Simulation summary

Task: estimate the PBE result for hcp La in P63/mmc (remark: doubtful).
Answer: mean density of states in a window of roughly ±0.2 eV centred on EF 1.829 states/eV per atom and average vF 3.028 10⁵ m/s

Q: What does LDA give for Nb2AlC MAX phase in P63/mmc (+2.4% uniaxial strain along [0001])?
A: The mean density of states in a window of roughly ±0.2 eV centred on EF is 0.402 states/eV per atom.

Task: estimate the PBEsol result for Heusler Pd2LiGe.
Answer: mean density of states in a window of roughly ±0.2 eV centred on EF 0.444 states/eV per atom and average vF 7.206 10⁵ m/s

Task: estimate the MS2 result for Heusler InNi2Zr.
Answer: mean density of states in a window of roughly ±0.2 eV centred on EF 0.783 states/eV per atom and average vF 3.467 10⁵ m/s

Task: estimate the LDA result for a sheet of NbS2 (two layers, parallel, S over Nb).
Answer: mean density of states in a window of roughly ±0.2 eV centred on EF 0.641 states/eV per atom

Task: estimate the PBEsol result for LaAl2Ge2 in P-3m1 (+2% uniaxial strain along [0001]).
Answer: mean density of states in a window of roughly ±0.2 eV centred on EF 0.376 states/eV per atom, isotropically averaged Drude plasma energy 4.362 eV, in-plane Drude plasma frequency 5.090 eV, Drude plasma energy ħω_p along the c axis 2.296 eV, directionally averaged resistivity–mean free path product 17.51 10⁻¹⁶ Ω m² and in-plane ρ0 × λ (⊥ c) 13.16 10⁻¹⁶ Ω m²

Task: estimate the optB88-vdW result for B2 W0.5Mo0.5.
Answer: mean density of states in a window of roughly ±0.2 eV centred on EF 0.527 states/eV per atom

Q: What does r2SCAN give for Ti2CGe MAX phase (+1% biaxial strain in the (0001) plane)?
A: The mean density of states in a window of roughly ±0.2 eV centred on EF is 0.397 states/eV per atom, the strain-induced change in total energy is 2.731 meV per atom and the direction-averaged in-plane stress σip (positive for tension) is 3.224 GPa.

Task: estimate the LDA result for a (001) film of MnB (about 8 Å thick).
Answer: mean density of states in a window of roughly ±0.2 eV centred on EF 0.748 states/eV per atom, spin polarization ratio near the Fermi energy 31.17 % and largest local spin magnetic moment μ_spin 2.173 Bohr magnetons

Task: estimate the PBEsol result for ZnCuSe2 in R3m.
Answer: mean density of states in a window of roughly ±0.2 eV centred on EF 0.476 states/eV per atom and average vF 4.589 10⁵ m/s

Q: What does SCAN give for α-Sn in Fd-3m (-1.6% uniaxial strain along [110])?
A: The mean density of states in a window of roughly ±0.2 eV centred on EF is 0.079 states/eV per atom.

Task: estimate the PBEsol result for a Hf3Sb(0001) slab in P63/mmc (5.2 Å film).
Answer: mean density of states in a window of roughly ±0.2 eV centred on EF 1.127 states/eV per atom